Simulation summary

[r²SCAN] K7CuO4 (Imm2): volume of the unit cell = 546.6 Å³, number of atoms in the cell = 24
[GGA-PBE] Rb2Zn3GeAs4 (C222): cell volume (Z = 2) = 516.7 Å³, volume per atom = 25.83 Å³
[optB88-vdW] HfGaS2 (R-3m): cell volume (hexagonal axes) = 289.3 Å³, number of formula units Z = 3
[LDA] Cu2ZnSnS2Se2 (C2): unit cell volume (Z = 2) = 327.2 Å³
[r²SCAN] CaYGa (Cmcm): unit cell volume (Z = 4) = 362.0 Å³
[OFR2] Mg4Pd2SnGe (P-6m2): unit-cell volume = 147.8 Å³, number of formula units Z = 1
[PET-MAD-S 1.6 (machine-learned potential)] MgHgSe2 (P21/m): volume of the conventional unit cell = 198.8 Å³, number of formula units Z = 2
[r2SCAN+D3(BJ)-ATM] Sc2ZnGeN4 (I-4): unit cell volume (Z = 2) = 204.1 Å³
[r²SCAN] L12 Pd3Fe (Pm-3m): unit cell volume = 58.01 Å³, number of formula units Z = 1, volume per atom = 14.50 Å³
[r2SCAN+SOC] La3Y3InGa2Ge3 (C2): unit cell volume = 629.9 Å³, number of atoms in the cell = 24
[r²SCAN] InAsO4 (I-4): unit cell volume = 226.6 Å³, number of formula units Z = 2
[r²SCAN] Zr2B (R3m): unit-cell volume (hexagonal axes) = 307.7 Å³, number of atoms in the cell = 18
[r²SCAN] Zr4Fe4Ge7 (I4/mmm): volume of the conventional unit cell (Z = 4) = 942.6 Å³
[vdW-DF-cx] MoSi2-type Au2Al: cell volume = 97.60 Å³, number of formula units Z = 2
[rev-vdW-DF2] NbW2PdSi5 (Cm): unit cell volume = 260.6 Å³, number of formula units Z = 2, volume per atom = 14.48 Å³
[r2SCAN+D3(BJ)] TiPtS4 (P2/m): conventional cell volume = 114.6 Å³, number of atoms in the cell = 6, volume per atom = 19.09 Å³
[r²SCAN] LaGa3Al2 (P-3m1): volume of the conventional unit cell (6 atoms) = 120.3 Å³
[r²SCAN] ZrTa5C2 (P4/mmm): unit cell volume (Z = 1) = 125.4 Å³, volume per atom = 15.67 Å³
[GGA-PBEsol] VCoGe2 (P4/nmm): volume of the conventional unit cell = 105.8 Å³, number of formula units Z = 2
[vdW-DF-cx] Sr2Bi2Se5 (P-3m1): unit cell volume (9 atoms) = 262.2 Å³
[PBE+D3] orthorhombic perovskite LaInO3: volume of the conventional unit cell (20 atoms) = 283.6 Å³
[GGA-PBEsol] NaIF6 (R-3m): cell volume (hexagonal axes) = 417.4 Å³, number of formula units Z = 3
[MS2] Cd3HgSe4 (Amm2): volume of the conventional unit cell = 462.1 Å³, number of formula units Z = 2
[GGA-PBEsol] BaSr4Nb4O15 (P3m1): cell volume = 320.6 Å³, number of formula units Z = 1
[r²SCAN] Ta6SiC3 (P21/m): cell volume V = 271.0 Å³, number of formula units Z = 2
[HSEsol] Ti4SiCN (Cmc21): volume of the unit cell (Z = 4) = 334.4 Å³
[PET-OMat-S (machine-learned potential)] ScPtF6 (P-1): volume of the unit cell = 120.3 Å³, number of formula units Z = 1
[r²SCAN] La6RuAg5 (Cmmm): cell volume = 640.6 Å³, number of atoms in the cell = 24
[Stillinger-Weber (force field)] CdSe (P6222): unit-cell volume (6 atoms) = 160.0 Å³, volume per atom = 26.66 Å³
[GGA-PBEsol] TaRuNiAl (P4mm): unit-cell volume = 55.12 Å³, number of atoms in the cell = 4
[r²SCAN] Fe2Pd6Cu (Fmmm): unit-cell volume = 507.9 Å³, number of formula units Z = 4
[RPBE] Li2NaGa2 (I4/mmm): unit cell volume (10 atoms) = 228.2 Å³